DFT results

formula & space group & functional & unit cell volume [Å³] & number of formula units Z \\
\hline
Ti$_{3}$B$_{2}$O & No. 12 & SevenNet-0 (machine-learned potential) & 263.5 & 4 \\